DFT results

r2SCAN predicts that AlGaIrCo (P4mm) has a plasma frequency of 4.74 eV, a rms Fermi velocity of 6.83 ×10⁵ m/s, a resistivity times mean free path of 16.2 ×10⁻¹⁶ Ω m², a lowest plasma frequency of 4.05 eV, a highest plasma frequency of 5.05 eV and a resistivity times mean free path along best axis of 14.5 ×10⁻¹⁶ Ω m².
r2SCAN predicts that BiNbTi<sub>2</sub> (P4/mmm) has a plasma frequency of 3.67 eV, a rms Fermi velocity of 3.78 ×10⁵ m/s, a resistivity times mean free path of 14.7 ×10⁻¹⁶ Ω m², a lowest plasma frequency of 3.57 eV, a highest plasma frequency of 3.86 eV and a resistivity times mean free path along best axis of 13.8 ×10⁻¹⁶ Ω m².
r2SCAN gives ScNi3Ge2 (P63/mmc) a plasma frequency of 4.73 eV, a rms Fermi velocity of 4.65 ×10⁵ m/s, a resistivity times mean free path of 10.9 ×10⁻¹⁶ Ω m², a lowest plasma frequency of 2.80 eV, a highest plasma frequency of 5.44 eV and a resistivity times mean free path along best axis of 8.53 ×10⁻¹⁶ Ω m².
r2SCAN gives Ru<sub>6</sub>MgSi<sub>5</sub> (Immm) a plasma frequency of 5.60 eV, a rms Fermi velocity of 8.72 ×10⁵ m/s, a resistivity times mean free path of 14.4 ×10⁻¹⁶ Ω m², a lowest plasma frequency of 5.10 eV, a highest plasma frequency of 5.87 eV and a resistivity times mean free path along best axis of 13.3 ×10⁻¹⁶ Ω m².
r2SCAN predicts that V<sub>2</sub>AgS<sub>4</sub> (C2/m) has a plasma frequency of 1.42 eV, a rms Fermi velocity of 1.96 ×10⁵ m/s, a resistivity times mean free path of 50.9 ×10⁻¹⁶ Ω m², a lowest plasma frequency of 0.80 eV, a highest plasma frequency of 1.79 eV and a resistivity times mean free path along best axis of 30.8 ×10⁻¹⁶ Ω m².
r2SCAN predicts that Zr3PdPt2In3 (P-62m) has a plasma frequency of 2.74 eV, a rms Fermi velocity of 4.53 ×10⁵ m/s, a resistivity times mean free path of 30.0 ×10⁻¹⁶ Ω m², a lowest plasma frequency of 0.87 eV, a highest plasma frequency of 4.59 eV and a resistivity times mean free path along best axis of 10.8 ×10⁻¹⁶ Ω m².
r2SCAN predicts that Ni3Co3Te8 (R-3m) has a plasma frequency of 3.01 eV, a rms Fermi velocity of 4.13 ×10⁵ m/s, a resistivity times mean free path of 24.6 ×10⁻¹⁶ Ω m², a lowest plasma frequency of 2.90 eV, a highest plasma frequency of 3.21 eV and a resistivity times mean free path along best axis of 21.7 ×10⁻¹⁶ Ω m².
r2SCAN predicts that ZnMg<sub>2</sub>Ca<sub>5</sub> (Pbam) has a plasma frequency of 2.79 eV, a rms Fermi velocity of 3.47 ×10⁵ m/s, a resistivity times mean free path of 23.7 ×10⁻¹⁶ Ω m², a lowest plasma frequency of 2.77 eV, a highest plasma frequency of 2.81 eV and a resistivity times mean free path along best axis of 22.5 ×10⁻¹⁶ Ω m².
r2SCAN predicts that IrRh (C2/m) has a plasma frequency of 7.72 eV, a rms Fermi velocity of 5.07 ×10⁵ m/s, a resistivity times mean free path of 4.52 ×10⁻¹⁶ Ω m², a lowest plasma frequency of 7.28 eV, a highest plasma frequency of 8.24 eV and a resistivity times mean free path along best axis of 3.75 ×10⁻¹⁶ Ω m².
r2SCAN gives ordered Ni<sub>3</sub>Sn<sub>0.25</sub>Ge<sub>0.75</sub> (P4/mmm) a plasma frequency of 1.84 eV, a rms Fermi velocity of 1.90 ×10⁵ m/s, a resistivity times mean free path of 33.3 ×10⁻¹⁶ Ω m², a lowest plasma frequency of 1.62 eV, a highest plasma frequency of 1.94 eV and a resistivity times mean free path along best axis of 28.2 ×10⁻¹⁶ Ω m².
r2SCAN predicts that PtIrRhNb (Pmmm) has a plasma frequency of 4.92 eV, a rms Fermi velocity of 4.57 ×10⁵ m/s, a resistivity times mean free path of 10.4 ×10⁻¹⁶ Ω m², a lowest plasma frequency of 4.74 eV, a highest plasma frequency of 5.08 eV and a resistivity times mean free path along best axis of 9.65 ×10⁻¹⁶ Ω m².
r²SCAN+U gives PtFe<sub>3</sub>Li<sub>2</sub>O<sub>8</sub> (R-3m) a plasma frequency of 1.48 eV, a rms Fermi velocity of 2.14 ×10⁵ m/s, a resistivity times mean free path of 51.0 ×10⁻¹⁶ Ω m², a lowest plasma frequency of 1.45 eV, a highest plasma frequency of 1.49 eV and a resistivity times mean free path along best axis of 49.0 ×10⁻¹⁶ Ω m².